r2SCAN meta-GGA run on ScPtIn₄ (Cmcm) finished: PDOS(EF) of scandium 3d orbitals per eV per atom of Sc = 0.59, PDOS(EF) of platinum 5d orbitals per eV per atom of Pt = 0.10, PDOS(EF) of indium 5s orbitals per eV per atom of In = 0.031, PDOS(EF) of indium 5p orbitals per eV per atom of In = 0.16
GGA-PBEsol run on Ba2Ag4CuGe3 (P-4m2) finished: atomic volume = 21.8 Å³ per atom
r2SCAN meta-GGA run on TbBi₂O₄Br (P4/mmm) finished: largest phonon frequency in the Brillouin zone = 578 cm^-1, average phonon frequency = 251 cm^-1, first-moment Debye temperature = 482 K, widest phononic band gap = 0 cm^-1, zero-point energy (ZPE) = 46.7 meV per atom, cV(298 K) = 0.237 J/g·K
r2SCAN meta-GGA run on inverse spinel Zn₂SnO₄ (Imma), (110)-oriented surface, outermost layer half a layer of Zn, subsurface ZnSnO₄ finished: change in distance of the outermost Zn atoms from the slab midplane on relaxation = -0.73 angstrom
r2SCAN meta-GGA run on Rh₂PdSn (I4/mmm) finished: in-plane ρ0 × λ (⊥ c) = 8.568 10⁻¹⁶ Ω m², ρ0λ along c = 7.552 10⁻¹⁶ Ω m²
r2SCAN+rVV10 run on BaSrAs₄ (Pm) (remark: metallic, and in good metals electrons carry most of the heat) finished: ratio of bulk to shear moduli (K/G) = 2.12, speed of longitudinal sound waves = 3.74 km s⁻¹, shear-wave speed cs = 2.02 km s⁻¹, vm = 2.25 km s⁻¹, θD = 223 K, κ_min = 0.48 W/(m K)
RS-DDH run on ZrSnS₃Se (P3m1), La replacing Zr (site 2 of 2), 1 in 6 (remark: doubtful) finished: cell spin magnetic moment = 1 μ_B, highest spin magnetic moment among all atomic sites = 0.207 μ_B
r2SCAN+rVV10 and r2SCAN run on BiSbTeSe2 (R3m) finished: max. thickness-shear k² = 1.8 %, maximum e31,f = 0.59 C m⁻², energy-harvesting figure of merit FOM_max = 0.41 GPa
r2SCAN meta-GGA run on LaIrPH (P4/nmm) finished: wavelength of the dip in reflectivity = 460 nm, reflectivity at the dip = 41 %
HSE06 hybrid DFT run on C54 TiSi₂, vanadium replacing Ti, 1 in 12 finished: electronic DOS in a window of about ±0.4 eV centered on the Fermi energy = 0.263 states/eV per atom
r2SCAN meta-GGA run on ScPdGe (P6̄2m) finished: Drude plasma frequency in the a direction = 3.2 eV, c-axis plasma frequency = 4.7 eV
r2SCAN meta-GGA run on PbGe₂Te₃ (Cm), -2% biaxial strain in the (001) plane (remark: doubtful) finished: direction-averaged optical dielectric constant = 21.19, direction-averaged n(0) = 4.604
r2SCAN+U run on Mg₂Ti₄O₉ (P3̄c1) finished: mh (∥ ab) = 4.2 mₑ, hole effective mass along [001] = 16 mₑ
r2SCAN+rVV10 run on Ia3̄d Y₃Al₅O₁₂(100) covered by Ibam SiSe₂(010) finished: work of separation = 0.416 J m-2, smallest cross-interface atomic separation = 2.51 angstrom, interfacial dipole shift = -0.598 eV
r2SCAN+rVV10 with HSE06 band edges run on Fd3̄m MgAl₂O₄(110)/Pm3̄m SrTiO₃(110) heterojunction finished: VBM of MgAl₂O₄ relative to SrTiO₃ = -0.44 eV, CBM of MgAl₂O₄ relative to SrTiO₃ = 3.50 eV
r2SCAN meta-GGA run on Y₀.₅Bi₀.₅F₃ (Pnma), chemically disordered alloy finished: atomic volume = 12.7 Å³ per atom